Simulation summary

Rb$_3$Li$_2$F$_5$ in I4/mmm, no. 139 by r2SCAN meta-GGA -> 4p-projected electron count per Rb site in the occupied bands 6.0, centre of gravity of the occupied Rb 4p states with respect to the top of the valence band -7.30 eV, 2p-projected electron count per F site in the occupied bands 5.8, centre of gravity of the occupied F 2p states with respect to the top of the valence band -0.74 eV
C$_{16}$H$_{28}$N$_{10}$NiO$_{10}$ in P$\bar{1}$, no. 2 by r2SCAN+rVV10 -> V/N 8.7 Å3/atom
K$_2$Mg$_2$Si$_2$O$_7$ in P$\bar{3}$1m, no. 162, at 600 K by r2SCAN meta-GGA -> phononic part of the thermal conductivity for heat flow along the crystallographic a axis 3.2 W/(m K), lattice thermal conductivity κ$_l$ in the b direction 3.2 W/(m K), c-axis lattice thermal conductivity 4.9 W/(m K)
TiV2 in I4/mmm by r2SCAN meta-GGA -> ħω_p 3.80 eV, square root of the mean-square Fermi velocity 2.89 ×10⁵ m/s, ρ·λ 10.8 ×10⁻¹⁶ Ω m², ħω_p,min 3.29 eV, maximum plasma frequency 4.03 eV, ρ × λ (best axis) 9.53 ×10⁻¹⁶ Ω m²
Mg5SiSb2 in R-3m by HSE06 hybrid DFT -> calculated energy band gap 0.64 eV
Ag$_2$GeSiTe$_4$ in Fmm2, no. 42 by r2SCAN+SOC (remark: The undoped crystal's own electrons and holes change the coefficient by 10 μV/K or more up to 10¹⁸ per cm³ at 300 K, up to 10¹⁹ at 600 K and up to 10²⁰ at 900 K, and the second set's often at heavier doping and lower temperature too. Those values, of which some even have their sign reversed, hang on the gap, and on giving electrons and holes the same relaxation time. r2SCAN usually makes a gap too narrow. HSE06 gives these bands a gap of 0.41 eV) -> a-axis Seebeck coefficient α$_a$ (undoped, T = 300 K) 22 uV/K, a-axis Seebeck coefficient α$_a$ (undoped, T = 600 K) 9 uV/K, a-axis Seebeck coefficient α$_a$ (undoped, T = 900 K) -3 uV/K, thermopower S (undoped, b direction, 300 K) -214 uV/K, thermopower S (undoped, b direction, 600 K) -138 uV/K, thermopower S (undoped, b direction, 900 K) -146 uV/K
TaMoS$_4$ in Pm, no. 6 by r2SCAN+rVV10 -> 5d-projected electron count per Ta site in the occupied bands 3.8, 4d-projected electron count per Mo site in the occupied bands 5.1, centre of gravity of the occupied Mo 4d states with respect to the top of the valence band -2.88 eV, 3p-projected electron count per S site in the occupied bands 4.3, centre of gravity of the occupied S 3p states with respect to the top of the valence band -3.14 eV
P63/mmc AuSn(0001) on Pm-3m YMg(110) by r2SCAN+rVV10 -> ideal work of separation 2.68 J/m², minimum distance across the interface d$_{min}$ 2.54 angstrom, work function of AuSn minus that of YMg 0.717 eV
wurtz-stannite Li$_2$CdSnS$_4$ by r2SCAN meta-GGA -> single-crystal elastic constant C44 13.7 GPa, single-crystal elastic constant C55 14.3 GPa, single-crystal elastic constant C66 14.3 GPa
baddeleyite-type HfO$_2$, carbon at the oxygen position adjacent to fluorine at the oxygen position by HSE06 hybrid DFT (remark: C_O–F_O(+7) has rearranged away from the named sites; C_O–F_O(+7) may not be converged) -> metastable trap level E$_t$ − E$_v$ (7+/6+) 2.56 eV, metastable trap depth E$_c$ − E$_t$ (7+/6+) 3.12 eV
C$_7$H$_{10}$O$_5$ in P1, no. 1 by r2SCAN+rVV10 -> largest phonon frequency in the Brillouin zone 3275 cm^-1, frequency of the highest longitudinal optical (LO) mode at the Γ point 3272 cm^-1, average phonon frequency ⟨ω⟩ 1184 cm^-1, Debye temperature from the mean lattice vibrational frequency 2272 K, width of the largest phonon bandgap 1078 cm^-1, zero-point vibrational energy 220.2 meV per atom
Pd$_6$AuSb in P$\bar{6}$m2, no. 187 by r2SCAN meta-GGA -> 4d-projected electron count per Pd site in the occupied bands 9.4, occupied Pd 4d band centre relative to E$_F$ -2.45 eV, 5d-projected electron count per Au site in the occupied bands 9.7, occupied Au 5d band centre relative to E$_F$ -4.00 eV, 5s-projected electron count per Sb site in the occupied bands 1.6, occupied Sb 5s band centre relative to E$_F$ -10.03 eV
Na$_2$TlTaO$_4$ in I$\bar{4}$2m, no. 121 by r2SCAN meta-GGA -> energy above the convex hull 83 meV per atom, atomization energy per atom 5.15 eV/atom, volumetric mass density 6.21 g/cm³, heat of formation with spin-orbit effects included -2.185 eV/atom
orthorhombic antiperovskite Ca$_3$SiO in Pnma, no. 62, positive charge carriers (holes) by HSE06+SOC -> Seebeck coefficient at 900 K and a carrier concentration of 1e+18 cm⁻³ 296 uV/K, Seebeck coefficient at 900 K and a carrier concentration of 1e+19 cm⁻³ 372 uV/K, Seebeck coefficient at 900 K and a carrier concentration of 1e+20 cm⁻³ 194 uV/K, Seebeck coefficient at 900 K and a carrier concentration of 1e+21 cm⁻³ 68 uV/K
CuBr$_2$ in C2/m, no. 12 by r2SCAN+rVV10 -> net spin moment 0.00 Bohr magnetons per atom
Ga$_2$RuO$_6$ in Pbcn, no. 60 by HSE06 hybrid DFT (remark: the magnetic order is undecided) -> maximum magnetic moment on an individual atom 0.98 μB, spontaneous magnetization 0.00 T